crystal	space group	case	theory	remark	result	experiment
AgGaS2	Pna21	(010) surface, ending in S over AgGa, from the bulk band edges	HSE06	-	surface electron affinity 4.24 eV	-
β-cuprous iodide	P-3m1	-	r²SCAN	-	r2SCAN gap without the coupling 2.14 eV	CuI (zincblende, F-43m): band gap 3.12 eV (4 K, exciton absorption series)
SrRuGa3	C2/m	-	r²SCAN	-	formation energy -0.49 eV per atom	-
La2NiGa2	C2/m	-	r²SCAN	-	bulk modulus 60 GPa	-
IrxRh1−xSi (x = 0.75)	Pnma	disordered solid solution	r²SCAN	-	mixing energy -6.0 meV/atom; interaction parameter -0.064 eV per shared site; density 11.75 g/cm³; volume above Vegard's law -0.1 %	-
CaAuAs	P63mc	-	PET-MAD-S 1.6 (machine-learned potential)	doubtful	bulk modulus 62 GPa	-
Co3CuBeSi3	R3	(2-1-13) surface, no spin	r²SCAN	-	surface energy 2.02 J/m²	-
zinc-blende indium monoarsenide	F-43m	-	r²SCAN+rVV10	-	specific heat at 300 K 0.251 J/(g K)	-
Sr2CuO2Br	R-3m	point defect Ce(Sr), under the most favorable growth conditions for the defect	r²SCAN with HSE06 band edges	-	formation energy with Fermi level at valence band top (charge 0) 3.71 eV; formation energy with Fermi level at valence band top (charge -1) 7.99 eV; formation energy with Fermi level at valence band top (charge -2) 12.32 eV; formation energy with Fermi level at valence band top (charge -3) 16.99 eV	-
AgScSnS4	Imma	electrons	r²SCAN with spin–orbit coupling	The undoped crystal's own electrons and holes change the coefficient by 10 μV/K or more up to 10¹⁸ per cm³ at 600 K and up to 10¹⁹ at 900 K, and the second set's often at heavier doping and lower temperature too. Those values hang on the gap, and on giving electrons and holes the same relaxation time. r2SCAN usually makes a gap too narrow. HSE06 gives these bands a gap of 0.92 eV	highest power factor over relaxation time (300 K) 3.7 ×10¹⁰ W/(m K² s); highest power factor over relaxation time (600 K) 14 ×10¹⁰ W/(m K² s); highest power factor over relaxation time (900 K) 28 ×10¹⁰ W/(m K² s)	-
RbK2Bi3S6	P-3m1	-	r²SCAN+rVV10	-	shear modulus 26 GPa; Young's modulus 66 GPa	-
Tl2TbErSe4	P2/m	-	HSE06	4f levels left out	calculated least direct gap 1.81 eV; calculated band gap with spin-orbit coupling 1.54 eV; calculated least direct gap with spin-orbit coupling 1.76 eV	-